Simulation summary

compound, symmetry, functional, result
monoclinic CuPd3Sr3, C2/m, r2SCAN, PDOS(E_F) of strontium 4d orbitals per eV per atom of Sr 0.29; PDOS(E_F) of palladium 4d orbitals per eV per atom of Pd 0.098; PDOS(E_F) of copper 3d orbitals per eV per atom of Cu 0.077
tetragonal ZnIr2Sc3, P4/mmm, r2SCAN, PDOS(E_F) of scandium 3d orbitals per eV per atom of Sc 0.31; PDOS(E_F) of iridium 5d orbitals per eV per atom of Ir 0.10; PDOS(E_F) of zinc 3d orbitals per eV per atom of Zn 0.010
tetragonal Rh2Ca5Sb, I4/mcm, r2SCAN, PDOS(E_F) of calcium 3d orbitals per eV per atom of Ca 0.27; PDOS(E_F) of rhodium 4d orbitals per eV per atom of Rh 0.24; PDOS(E_F) of antimony 5s orbitals per eV per atom of Sb 0.032; PDOS(E_F) of antimony 5p orbitals per eV per atom of Sb 0.25
monoclinic InPd2Sr2, C2/c, r2SCAN, PDOS(E_F) of strontium 4d orbitals per eV per atom of Sr 0.24; PDOS(E_F) of palladium 4d orbitals per eV per atom of Pd 0.12; PDOS(E_F) of indium 5s orbitals per eV per atom of In 0.033; PDOS(E_F) of indium 5p orbitals per eV per atom of In 0.50
monoclinic Sn6AuSe3S2, C2/m, r2SCAN+rVV10, PDOS(E_F) of gold 5d orbitals per eV per atom of Au 0.032; PDOS(E_F) of tin 5s orbitals per eV per atom of Sn 0.055; PDOS(E_F) of tin 5p orbitals per eV per atom of Sn 0.35; PDOS(E_F) of selenium 4p orbitals per eV per atom of Se 0.14; PDOS(E_F) of sulfur 3p orbitals per eV per atom of S 0.11
tetragonal Ir3Zr2Mg, P4/mmm, r2SCAN, PDOS(E_F) of zirconium 4d orbitals per eV per atom of Zr 0.61; PDOS(E_F) of iridium 5d orbitals per eV per atom of Ir 0.43
tetragonal VTi, P4/nmm, r2SCAN, PDOS(E_F) of titanium 3d orbitals per eV per atom of Ti 1.44; PDOS(E_F) of vanadium 3d orbitals per eV per atom of V 1.07
La3AuO, Pnma, r2SCAN+rVV10, PDOS(E_F) of lanthanum 5d orbitals per eV per atom of La 0.74; PDOS(E_F) of lanthanum 4f orbitals per eV per atom of La 0.078; PDOS(E_F) of gold 5d orbitals per eV per atom of Au 0.081; PDOS(E_F) of oxygen 2p orbitals per eV per atom of O 0.025